| Crystal | Functional | Depth of the self-trapped hole's level [eV] | Hole self-trapping energy [eV] |
|---|---|---|---|
| α-scandium oxide hydroxide | r²SCAN | 1.85 | 0.591 |